Calculated properties

Ti4Al2CO [P-3m1] | DFT (r2SCAN) | clean-limit λ_L (r2SCAN, SOC-corrected where applicable) 82 nm | clean-limit coherence length (r2SCAN, with any SOC correction) 1551 nm | λ⟨ω²⟩ (r2SCAN, with any SOC correction) 414 meV² | α²F-weighted log-average phonon energy from r2SCAN, including any correction for SOC 27.6 meV